Computed values

When MgO6VY2 [#148] is calculated with r²SCAN+U, the net spin moment is 0.10 μB per atom.
When β1-potassium hexafluorouranate(IV) is calculated with BEEF-vdW, the net spin moment is 0.22 μB per atom.
We ran DFT-r2SCAN on B6LiMoNb [#160] and found that its net spin moment is 0.00 μB per atom.
We ran DFT-r2SCAN on C3Ge3Mn4Ti2 [#15] and found that its net spin moment is 0.00 μB per atom.
We ran DFT-HSE06 on Cs2Mg3O4 [#72] and found that its net spin moment is 0.00 μB per atom.
We ran r²SCAN+rVV10 on Cr2Mg2S5 [#12] and found that its net spin moment is 0.00 μB per atom.
When L21 AlNbNi2 is calculated with LAK, the net spin moment is 0.00 μB per atom.
We ran DFT-r2SCAN on Co4Ni2Y3 [#187] and found that its net spin moment is 0.18 μB per atom.
When AuFeNi2 [#166] is calculated with DFT-r2SCAN, the net spin moment is 1.12 μB per atom.
When Ba3Al2ThO8 [Pc] is calculated with DFT-r2SCAN, the net spin moment is 0.00 μB per atom.
We ran HSE06+D3 on Ba5In4S7Te4 [#44] and found that its net spin moment is 0.00 μB per atom.
We ran r²SCAN+U on Mn2F5 [C2/m] and found that its net spin moment is 0.00 μB per atom.